First-principles data

According to r2SCAN+rVV10, PtRhSBr5 (P-1) has a total spin moment of 0.00 μB per formula unit.

According to r2SCAN, potassium peroxydicarbonate (P-1) has a total spin moment of 0.00 μB per formula unit.

According to r2SCAN+rVV10, V2Re2S3Te5 (P3m1) (remark: doubtful; another spin order may be lower) has a total spin moment of 2.90 μB per formula unit.